{"compound": "Mg4As3P5", "space_group": "P1", "method": "r²SCAN", "unit cell volume [Å³]": 293.0, "number of formula units Z": 1, "volume per atom [Å³]": 24.42}
{"compound": "FrAu3Se2", "space_group": "P-3m1", "method": "r²SCAN+rVV10", "unit cell volume (Z = 1) [Å³]": 179.9, "volume per atom [Å³]": 29.98}
{"compound": "BaWS4", "space_group": "I4_1/acd", "method": "r²SCAN", "unit cell volume [Å³]": 3036, "number of atoms in the cell": 96}
{"compound": "MoReS2Se2", "space_group": "Cm", "method": "PBE+D3(BJ)", "unit cell volume [Å³]": 437.7, "number of atoms in the cell": 24}
{"compound": "Cs2Na2OAt2", "space_group": "I4/mmm", "method": "GGA-PBEsol", "unit cell volume (Z = 2) [Å³]": 502.7, "volume per atom [Å³]": 35.91}
{"compound": "PbGeSe2", "space_group": "R3m", "method": "r²SCAN+rVV10", "unit cell volume (hexagonal axes, Z = 3) [Å³]": 307.4}
{"compound": "Mg2Ru3O8", "space_group": "C2/m", "method": "SevenNet-l3i5 (machine-learned potential)", "unit cell volume (26 atoms) [Å³]": 293.1}
{"compound": "AcTe", "space_group": "Fm-3m", "method": "r²SCAN", "unit cell volume (Z = 4) [Å³]": 301.1, "volume per atom [Å³]": 37.64}
{"compound": "RbCdBr3", "space_group": "P6_3mc", "method": "r²SCAN", "unit cell volume (Z = 2) [Å³]": 338.8}
{"compound": "YScP2", "space_group": "P4/mmm", "method": "r²SCAN", "unit cell volume [Å³]": 84.00, "number of formula units Z": 1}
{"compound": "TiSn2O6", "space_group": "P-42_1m", "method": "HSE", "unit cell volume [Å³]": 205.9, "number of atoms in the cell": 18}
{"compound": "Pb3SiO8", "space_group": "Cmmm", "method": "GGA-PBE", "unit cell volume (Z = 2) [Å³]": 308.3}
{"compound": "ThHg", "space_group": "Pm-3m", "method": "r²SCAN", "unit cell volume [Å³]": 55.90, "number of atoms in the cell": 2, "volume per atom [Å³]": 27.95}
{"compound": "Pb3Ge5", "space_group": "Pm", "method": "GGA-PBEsol", "unit cell volume (8 atoms) [Å³]": 223.9, "volume per atom [Å³]": 27.99}
{"compound": "Ta2ZnSn", "space_group": "Pmmm", "method": "GGA-PBE", "unit cell volume (4 atoms) [Å³]": 72.72}
{"compound": "Ag2ScGaSSe3", "space_group": "P1", "method": "PET-OMAD-S (machine-learned potential)", "unit cell volume [Å³]": 196.1, "number of formula units Z": 1, "volume per atom [Å³]": 24.51}
{"compound": "FeSi-type PtAl", "method": "r²SCAN+SOC", "unit cell volume [Å³]": 115.8, "number of atoms in the cell": 8}
{"compound": "In8P3As4Sb", "space_group": "Pm", "method": "HSE", "unit cell volume [Å³]": 450.5, "number of formula units Z": 1}
{"compound": "Pb8La4V5S22", "space_group": "P-1", "method": "r²SCAN+rVV10", "unit cell volume [Å³]": 881.4, "number of atoms in the cell": 39}
{"compound": "Cs2SrCaTh2Cl14", "space_group": "Cmcm", "method": "r²SCAN+rVV10", "unit cell volume [Å³]": 2319, "number of formula units Z": 4}
{"compound": "Pt2AgIn", "space_group": "P4/mmm", "method": "r²SCAN", "unit cell volume (4 atoms) [Å³]": 66.68}
{"compound": "YSc3O6", "space_group": "Ia-3", "method": "GGA-PBEsol", "unit cell volume [Å³]": 993.6, "number of formula units Z": 8, "volume per atom [Å³]": 12.42}
{"compound": "ScInN2", "space_group": "P3m1", "method": "PET-MAD-S 1.6 (machine-learned potential)", "unit cell volume [Å³]": 59.82, "number of formula units Z": 1}
{"compound": "AuIrO4", "space_group": "P21/c", "method": "r²SCAN", "unit cell volume [Å³]": 277.0, "number of formula units Z": 4, "volume per atom [Å³]": 11.54}